With PBE+D3, we obtain for Sb2Te (P4/nmm) a volume of the conventional unit cell (Z = 2) of 182.1 Å³.
With r²SCAN+rVV10, we obtain for Cs3LiMg2Br8 (P-3m1) a volume of the unit cell (14 atoms) of 492.8 Å³.
With PBEsol, we obtain for In4Ge3 (R-3m) a unit cell volume (hexagonal axes, Z = 3) of 499.8 Å³.
Calculations on InGaSb2 (Cm) with r2SCAN yield a unit cell volume of 204.6 Å³ and a number of formula units Z of 2.
Calculations on NaBiO2 (C2/c) with PBEsol yield a volume of the unit cell of 243.4 Å³ and a number of formula units Z of 4.
Calculations on MgTi2C (R-3m) with PBEsol yield a cell volume (hexagonal axes, 12 atoms) of 180.3 Å³.
Calculations on Zr3CoNi2Si3 (P-62m) with PET-OMat-S (machine-learned potential) yield a unit cell volume of 133.5 Å³ and a number of formula units Z of 1.
With r2SCAN, we obtain for Ba2FeMoO6 (P6_3mc) a volume of the conventional unit cell of 273.8 Å³, a number of atoms in the cell of 20 and a volume per atom of 13.69 Å³.
Calculations on olivine Mg2SiO4 with r²SCAN+U yield a volume of the unit cell of 289.2 Å³, a number of formula units Z of 4 and a volume per atom of 10.33 Å³.
Calculations on HfZrZn2 (P4mm) with HSE06 yield a conventional cell volume of 75.03 Å³ and a number of formula units Z of 1.
With r2SCAN, we obtain for Mg4SSeTe2 (Amm2) a conventional cell volume (16 atoms) of 460.7 Å³.
With r2SCAN, we obtain for pyrochlore Nd2Sn2O7 a unit cell volume of 1196 Å³, a number of formula units Z of 8 and a volume per atom of 13.59 Å³.
With PBEsol, we obtain for Mg5SSe4 (I-4) a volume of the conventional unit cell of 507.5 Å³ and a number of formula units Z of 2.
With r2SCAN, we obtain for CaZnGeS4 (I-4) a unit cell volume (Z = 2) of 312.8 Å³.
With r²SCAN+D3(BJ), we obtain for Bi2Te3 (C2) a volume of the unit cell of 358.6 Å³ and a number of formula units Z of 2.
Calculations on ScSnP2 (R-3m) with r2SCAN yield a volume of the conventional unit cell (hexagonal axes, 12 atoms) of 244.6 Å³.